First-principles data

DFT (r2SCAN) run on Cu3(AsF6)F6 (space group Im-3m) finished: mean Bader basin volume (Cu) = 8.0 Å³, mean Bader basin volume (As) = 5.0 Å³, mean Bader basin volume (F) = 14.5 Å³
r2SCAN+U run on CoCrPaO6 (space group P-1) finished: electron mass (at 26° from the normal to the ac plane) = 9.9 m_e, electron mass (at 4° from [011]) = 16 m_e, electron mass (at 23° from the normal to the bc plane) = 36 m_e
r2SCAN+rVV10 run on BaAcAlS4 (space group P21/m) finished: field gradient Vzz (Ba) = -4.58 ×10²¹ V/m², field gradient's asymmetry (Ba) = 0.51, quadrupole coupling size (Ba) = 26.1 MHz, highest NQR line (Ba) = 13.6 MHz, field gradient Vzz (Al) = -0.62 ×10²¹ V/m², field gradient's asymmetry (Al) = 0.31
r2SCAN + SOC run on TaPtGa (space group F-43m), p-type conduction (remark: The undoped crystal's own electrons and holes change the coefficient by 10 μV/K or more up to 10¹⁸ per cm³ at 900 K, and the second set's often at heavier doping and lower temperature too. Those values hang on the gap, and on giving electrons and holes the same relaxation time. HSE06 gives these bands a gap of 1.49 eV) finished: Seebeck coefficient at 600 K (doping 1e+18 per cm³) = 666 μV/K, Seebeck coefficient at 600 K (doping 1e+19 per cm³) = 469 μV/K, Seebeck coefficient at 600 K (doping 1e+20 per cm³) = 277 μV/K, Seebeck coefficient at 600 K (doping 1e+21 per cm³) = 127 μV/K
DFT (r2SCAN) run on HfTa5C4 (space group C2/m), (001) face, terminated by a half-occupied layer of Ta over Ta and C finished: surface energy = 3.11 J/m2
PBEsol+SOC run on Ir2FeNi (space group I-4m2) finished: theoretical band gap = 0.00 eV
r2SCAN+U run on Cs3Mg2PuBr9 (space group P-3m1) finished: nearest neighbours (Mg–Br) = 2.66 Å, nearest neighbours (Pu–Br) = 2.97 Å, nearest neighbours (Cs–Br) = 3.90 Å
DFT (r2SCAN) run on La3Rh8Bi (space group R3m) finished: mean Bader basin volume (La) = 19.3 Å³, mean Bader basin volume (Rh) = 17.9 Å³, mean Bader basin volume (Bi) = 21.8 Å³
DFT (r2SCAN) run on Sr4RhAg3 (space group Pmm2) finished: field gradient Vzz (Rh) = -3.15 ×10²¹ V/m², field gradient's asymmetry (Rh) = 0.81
r2SCAN+rVV10 run on BaInP (space group Pnma), (101) face, terminated by Ba (out of BaP) over P (out of BaP) and Ba finished: outer atoms move out from slab middle (Ba) = -0.11 Å
DFT (r2SCAN) run on MnNi5Zn2 (space group I4/mmm) finished: states at the Fermi level per eV per atom of its element (Mn 3d) = 0.32, states at the Fermi level per eV per atom of its element (Ni 3d) = 0.57, states at the Fermi level per eV per atom of its element (Zn 3d) = 0.015
r2SCAN+rVV10 run on C13H15ClO (space group P-1) finished: electron effective mass = 5.70 m_e
HSE06 + SOC run on PbS (space group Pnma), holes finished: Seebeck coefficient at 600 K (doping 1e+18 per cm³) = 583 μV/K, Seebeck coefficient at 600 K (doping 1e+19 per cm³) = 387 μV/K, Seebeck coefficient at 600 K (doping 1e+20 per cm³) = 210 μV/K, Seebeck coefficient at 600 K (doping 1e+21 per cm³) = 98 μV/K
DFT (r2SCAN) run on Li8NpS6 (space group R-3) finished: electron mass (in the ab plane) = 8.7 m_e, electron mass (along c) = 3.1 m_e
r2SCAN+rVV10 run on La6P5F (space group C2/m) finished: resistivity times mean free path along worst axis = 31.4 ×10⁻¹⁶ Ω m²
DFT (r2SCAN) run on RuBi6O12 (space group R-3) finished: density of states within about 0.4 eV of the Fermi level = 0.188 states/eV per atom, spin polarisation near the Fermi level = 83.19 %, largest spin moment on one atom = 1.451 μB
DFT (r2SCAN) run on Zr10RhSb5 (space group I422) finished: shear modulus = 55.8 GPa, Young's modulus = 145 GPa, Poisson ratio = 0.30, density = 7.76 g/cm³, hydrostatic bulk modulus = 122 GPa, universal anisotropy index = 0.56
DFT (r2SCAN) run on La2EuS4 (space group I-42d) finished: formation energy = -2.51 eV/atom
v2-sregTM run on In2Hf2O7 (space group C2/m), in the unit cell of Ga2Hf2O7 (remark: doubtful) finished: hole mass (harmonic mean over directions) = 1.651 m_e
r2SCAN shifted to the HSE06 gap run on BaSc2S4 (space group Cmcm) finished: theoretical onset above band gap = 0.67 eV, onset of direct absorption at 10 per μm = 3.40 eV, direct absorption at 589 nm = 0.00 per μm, efficiency of an ideal solar cell 0.5 μm thick by direct absorption = 9.4 %
HSE06 + SOC run on MgS/MgSe on MgS0.75Se0.0625Te0.1875(001) finished: electron barrier from the first layer into the second = -0.141 eV, hole barrier from the first layer into the second = -0.659 eV, theoretical first layer's gap = 4.34 eV, theoretical second layer's gap = 3.54 eV
r2SCAN with HSE06 band edges run on Ruddlesden-Popper Ca3Ti2O7, point defect Ti_Ca, Wyckoff 8b, (x, y, z) = (0.19, 0.24, 0.08) (remark: further charges may be stable) finished: unpaired electrons (charge +2) = 0.00, unpaired electrons (charge +1) = 1
DFT (r2SCAN) run on CrTi3S6 (space group R-3) finished: quadrupole coupling size (S) = 4.85 MHz, highest NQR line (S) = 2.56 MHz
hybrid DFT (HSE06) run on Cs2AuBi (space group Cmcm), (001) in-plane biaxial strain of -1.5% finished: volume = 44.7 Å³/atom
DFT (r2SCAN) run on TaW2Mo (space group Imm2) finished: volume = 16.3 Å³/atom
DFT (r2SCAN) run on Ti3TaWC5 (space group R3m), point defect V_Ti^{0} (site 2 of 3), supercell of 40 atoms (remark: doubtful: the cell's symmetry or starting geometry may have kept it from a lower structure) finished: mean outward shift of the defect site's first shell of neighbours = 0.066 Å, largest shift of a host atom = 0.070 Å
DFT (r2SCAN) run on cubic perovskite SrSiO3 finished: electronic permittivity = 3.67, ionic permittivity = 16.9, refractive index = 1.92, birefringence = 0.000, reflectance below the gap = 0.099, electronic polarisability = 5.50 Å³ per formula unit [experiment: SrSiO3 (monoclinic): refractive index = 1.637 (at 589 nm, larger of two listed indices)]
r2SCAN+rVV10 run on AuSbS2 (space group C2/c) finished: hole mass (at 15° from [10−1]) = 0.72 m_e, hole mass (along b) = 0.90 m_e, hole mass (at 24° from [101]) = 2.1 m_e
r2SCAN+rVV10 run on Ba2ZnSbP (space group P21/m) finished: mean phonon frequency (Ba) = 80 cm-1, mean phonon frequency (Zn) = 136 cm-1, mean phonon frequency (Sb) = 91 cm-1, mean phonon frequency (P) = 229 cm-1
HSE06+BSE run on ordered Na0.5Li1.5SrS2 (space group Cm) finished: binding energy of the lowest direct exciton = 0.683 eV, refractive index at 589 nm with excitons = 2.223
r2SCAN+rVV10 run on stannite-type Cu2CdSiTe4, (110) face, terminated by Te over 2 Cu and, on the other side, terminated by CdSiTe2 over Te finished: mean surface energy = 0.60 J/m², mean tensile surface stress averaged over directions = 0.6 N/m
r2SCAN+DMFT at 600 K with a fixed double counting run on YTi4N6 (space group Cmcm) finished: magnetic ions' share of the states at the poorer edge of the gap by DMFT, taken as 0 if there is no gap or a wide band sets it = 0.00 %